InGaAsSb (R3m) by PBE => volume of the unit cell (hexagonal axes) 357.9 Å³, number of formula units Z 3
monoclinic As4 Co1 Fe3 (P21/m) by r2SCAN => volume of the unit cell (16 atoms) 219.2 Å³, volume per atom 13.70 Å³